CaTa2O6 in P4/mmm; SOGGA; cell volume 120.4 Å³; number of atoms in the cell 9
MoNi5 in P-1; DFT (PBEsol); conventional cell volume 66.54 Å³; number of atoms in the cell 6
Ga3PAs2 in Cmc21; PET-MAD-S 1.6 (machine-learned potential); unit cell volume (24 atoms) 526.3 Å³
Ag2YGaSe4 in I-4; PET-MAD-S 1.6 (machine-learned potential); volume of the conventional unit cell (Z = 2) 440.8 Å³
double perovskite Ba2CuOsO6; DFT (PBEsol); conventional cell volume (20 atoms) 263.6 Å³
HfWO5 in I4mm; DFT (PBE); unit cell volume (Z = 2) 274.1 Å³
CrAu3 in Pm-3m; HSE06 hybrid DFT; unit-cell volume 68.90 Å³; number of formula units Z 1
Na3La2UTe6 in C2/m; r²SCAN+rVV10; conventional cell volume 810.2 Å³; number of atoms in the cell 24
CsCuGeS4 in P42/mnm; r2SCAN meta-GGA; unit cell volume (28 atoms) 913.9 Å³; volume per atom 32.64 Å³
Hf2TiCrN4 in P2/m; r2SCAN meta-GGA; unit cell volume 83.56 Å³; number of formula units Z 1
Rb8SeS3 in Pm-3m; DFT (PBE); unit cell volume 493.5 Å³; number of atoms in the cell 12
PtNiSi2 in Pmn21; DFT (PBEsol); cell volume (Z = 2) 107.6 Å³; volume per atom 13.45 Å³